Simulation summary

r²SCAN+U shifted to the HSE06 gap run on CsMn2P6O18 (P-1) finished: efficiency of an ideal solar cell 0.5 μm thick by direct absorption = 10.2 %